AlGa<sub>2</sub>Rh (#63); r2SCAN; elastic constant C<sub>44</sub>: 54.0 GPa; elastic constant C<sub>55</sub>: 83.8 GPa; elastic constant C<sub>66</sub>: 57.6 GPa
TiSbTe<sub>4</sub> (#12); r2SCAN+rVV10; elastic constant C<sub>46</sub>: -5.1 GPa
MoNa<sub>4</sub>O<sub>2</sub>N<sub>2</sub> (#2); r2SCAN; elastic constant C<sub>45</sub>: 1.8 GPa; elastic constant C<sub>46</sub>: -1.1 GPa; elastic constant C<sub>56</sub>: -1.0 GPa
Nb<sub>3</sub>MgBi<sub>6</sub>O<sub>18</sub> (#1); r2SCAN; elastic constant C<sub>24</sub>: -4.4 GPa; elastic constant C<sub>25</sub>: -0.3 GPa; elastic constant C<sub>26</sub>: 7.6 GPa; elastic constant C<sub>34</sub>: -4.0 GPa; elastic constant C<sub>35</sub>: 4.9 GPa; elastic constant C<sub>36</sub>: 2.0 GPa